DFT results

## Ti2S3 in R-3
r²SCAN results
average net Bader charge per Ti atom: 1.69 e
average net Bader charge per S atom: -1.13 e

## LiCa$_{2}$ScTe$_{4}$ in P2/m
r2SCAN+rVV10 results
average net Bader charge per Li atom: 0.90 e
average net Bader charge per Ca atom: 1.46 e
average net Bader charge per Sc atom: 1.73 e
average net Bader charge per Te atom: -1.39 e

## Li$_{4}$AmSb$_{2}$ in R$\bar{3}$m
r²SCAN results
average net Bader charge per Li atom: 0.86 e
average net Bader charge per Am atom: 1.19 e
average net Bader charge per Sb atom: -2.31 e

## BaPt$_{2}$BiSb in P2$_{1}$/m
r2SCAN+rVV10 results
average net Bader charge per Ba atom: 1.31 e
average net Bader charge per Pt atom: -0.97 e
average net Bader charge per Bi atom: 0.32 e
average net Bader charge per Sb atom: 0.32 e

## K$_{2}$SrNb$_{6}$Cl$_{18}$ in R$\bar{3}$
r²SCAN results
average net Bader charge per K atom: 0.90 e
average net Bader charge per Sr atom: 1.66 e
average net Bader charge per Nb atom: 1.39 e
average net Bader charge per Cl atom: -0.66 e

## Ni$_{5}$Pt$_{7}$ in Pmm2
r²SCAN results
average net Bader charge per Ni atom: 0.39 e
average net Bader charge per Pt atom: -0.28 e

## NiZn$_{2}$ in P4/mmm
r²SCAN results
average net Bader charge per Ni atom: -0.41 e
average net Bader charge per Zn atom: 0.21 e

## Ta3Te2Se4 in P-6m2
r2SCAN+rVV10 results
average net Bader charge per Ta atom: 1.52 e
average net Bader charge per Te atom: -0.58 e
average net Bader charge per Se atom: -0.85 e